DFT results

With r²SCAN with spin-orbit coupling, we obtain for LiNbRhIn in F-43m a r²SCAN band gap including spin–orbit coupling of 0.73 eV.